UHgO4(010) slab (No. 65) by DFT (r2SCAN) -> surface energy 0.31 J/m2
SnGe (C2/m) by DFT-PBEsol -> density 7.040 g/cm³, mean distance to the nearest neighbour 2.736 Å, lattice constant a 6.151 Å, lattice constant b 5.568 Å, lattice constant c 5.979 Å, β of the conventional cell 118.2 °
Ir3CrLa2P4 (No. 115) by DFT (r2SCAN) -> formation energy -1.11 eV/atom
SnIrBa (No. 14) by DFT (r2SCAN) -> unscreened plasma energy of free electrons 1.94 eV, least unscreened plasma energy over polarisations 1.55 eV, lowest plasmon 10.99 eV, sunlight absorbed by an opaque piece 54 %, daylight through a 10 nm film 40 %, width of hyperbolic range 0.00 eV